{"compound": "AgCu7", "space_group": "P4/mmm", "method": "r²SCAN", "DOS at E_F [per eV per atom]": 0.31}